DFT results

Q: What does HSE06 give for the (100) face of EuHfS3 (Pnma) (14.1 Å slab)?
A: The valence band maximum below the vacuum level is 5.33 eV.

Q: What does HSE06+D3 give for a nanosheet of HfSSe (Cm) (N = 2 layers) (remark: doubtful)?
A: The valence band maximum below the vacuum level is 6.39 eV.

Task: estimate the PBEsol result for a sheet of Sb3AsS6 (remark: doubtful).
Answer: valence band maximum below the vacuum level 5.41 eV

Q: What does HSE06 give for the (010) face of SrSbO2Cl (P21/m) (6.2 Å slab)?
A: The valence band maximum below the vacuum level is 5.97 eV.

Q: What does HSE06 give for the (10-11) surface of Sr2CaO3 (P-3m1) (ending in half a plane of Ca over O, from the bulk band edges)?
A: The valence band maximum below the vacuum level is 4.05 eV.

Task: estimate the r²SCAN result for the (100) face of kyanite-type Al2GeO5 (P-1) (outermost layer O (out of AlO2), subsurface AlO (out of AlO2) and O, from the bulk band edges).
Answer: valence band maximum below the vacuum level 8.44 eV

Task: estimate the HSE06 result for the (101) face of Ca4P2O (I4/mmm) (outermost layer CaO, subsurface Ca, from the bulk band edges).
Answer: valence band maximum below the vacuum level 2.83 eV

Task: estimate the r²SCAN result for the (110) face of PdSi3P4 (I-42m) (outermost layer PdSiP2, subsurface Si2P2, from the bulk band edges).
Answer: valence band maximum below the vacuum level 5.54 eV

Q: What does r²SCAN give for the (001) surface of CuTaS3 (Pnma)?
A: The valence band maximum below the vacuum level is 5.75 eV.

Q: What does HSE06 give for the (010) face of Sn4(C2O4)(PO4)2 (P21/c) (outermost layer O (out of CO), subsurface Sn, O (out of SnO), O, P, O, Sn (out of SnO), C (out of CO), 4 O, CO, Sn, SnO, O, O, P, P, O, O, SnO, Sn, CO and 4 O, from the bulk band edges)?
A: The valence band maximum below the vacuum level is 6.50 eV.

Task: estimate the HSE06 result for the (001) face of double perovskite Ca2FeMoO6 (outermost layer Ca2O2, subsurface 2 O, from the bulk band edges).
Answer: valence band maximum below the vacuum level 3.19 eV

Task: estimate the r2SCAN+rVV10 result for the (112) face of Ag2HgSiTe4 (I-42m) (outermost layer Te, subsurface Ag2HgSi, from the bulk band edges).
Answer: valence band maximum below the vacuum level 5.71 eV

Q: What does r²SCAN give for the (100) face of beta-beryllium oxide (outermost layer BeO, subsurface BeO, from the bulk band edges)?
A: The valence band maximum below the vacuum level is 7.48 eV.

Task: estimate the r2SCAN+rVV10 result for the (110) face of Cu2BeSiO4 (I-42m).
Answer: valence band maximum below the vacuum level 5.07 eV

Task: estimate the PBEsol result for the (010) surface of LiCdInSe3 (Cm) (4.2 Å film).
Answer: valence band maximum below the vacuum level 6.01 eV

Q: What does r²SCAN give for the (10-10) face of Cs2TcF6 (P-3m1) (outermost layer Cs, subsurface F, from the bulk band edges)?
A: The valence band maximum below the vacuum level is 4.95 eV.

Task: estimate the r²SCAN result for the (0001) face of CaPb2Sb2 (R-3m).
Answer: valence band maximum below the vacuum level 3.23 eV

Q: What does HSE06 give for the (130) face of Ba2MgAs2 (Cmc21) (outermost layer Ba, subsurface Mg, from the bulk band edges)?
A: The valence band maximum below the vacuum level is 3.21 eV.

Task: estimate the HSE06 result for the (001) face of CaGe4O9 (C2) (outermost layer O, subsurface Ge, from the bulk band edges).
Answer: valence band maximum below the vacuum level 9.03 eV

Task: estimate the r²SCAN result for the (01-12) face of BaZn(CO3)2 (R-3) (outermost layer O, subsurface C, O, O and BaZn, from the bulk band edges).
Answer: valence band maximum below the vacuum level 7.41 eV

Task: estimate the r2SCAN+rVV10 result for the (101) face of KTlBr4 (P212121).
Answer: valence band maximum below the vacuum level 6.69 eV

Q: What does r²SCAN give for the (100) face of K2InCl5·H2O (Pnma) (outermost layer Cl, subsurface O, from the bulk band edges)?
A: The valence band maximum below the vacuum level is 7.92 eV.

Q: What does LDA give for a nanosheet of tin sesquioxide (C2/m) (N = 2 layers)?
A: The valence band maximum below the vacuum level is 4.96 eV.

Task: estimate the HSE06 result for the (001) face of beta-BaV2(P2O7)2 (outermost layer O, subsurface PO, from the bulk band edges).
Answer: valence band maximum below the vacuum level 8.89 eV